Calculated properties

MACE-MPA-0 (machine-learned potential) predicts that rhombohedral ordered Sn$_{0.25}$Si$_{0.75}$O$_2$ (space group R3m) has a cell volume V (hexagonal axes) of 711.4 Å³, a number of atoms in the cell of 36 and a volume per atom of 19.76 Å³. r2SCAN+U predicts that triclinic Li$_5$Fe$_3$Sb$_2$O$_{10}$ (space group P1) has a cell volume V of 412.4 Å³, a number of formula units Z of 2 and a volume per atom of 10.31 Å³.